DFT results

Calculations on In2SnS (space group R-3m, #166) with r2SCAN+SOC yield a ΔE_f of -0.21 eV/atom.
With r2SCAN, we obtain for HfZr3N (space group Pm-3m) a ΔE_f of -0.79 eV/atom.